First-principles data

SrCu2Ag3 in R3m, #160 by hybrid DFT (HSE06) (remark: doubtful: the cell and its end members may not have kept one structure) -> ΔE_mix vs. F-43m SrAg5 and F-43m SrCu5 61.28 meV/atom